Sc2Ir2Zn (Immm) | r2SCAN | Vzz at the Sc nucleus: -3.73 ×10²¹ V/m² | η of the EFG at Sc: 0.08 | magnitude of the Sc quadrupole coupling constant: 19.8 MHz | highest pure quadrupole resonance frequency of scandium: 4.25 MHz | Vzz at the Zn nucleus: 11.7 ×10²¹ V/m² | η of the EFG at Zn: 0.54
TiIrZnGa (F-43m) | MS-PBEl (remark: doubtful: it includes the strain energy of another functional's geometry) | E_form: -0.55 eV/atom